Computed values

Compound & Symmetry & Theory & Computed energy band gap [eV] \\
\hline
Cs$_{24}$Th$_{11}$PoSe$_{36}$ & Cm & HSEsol & 2.66 \\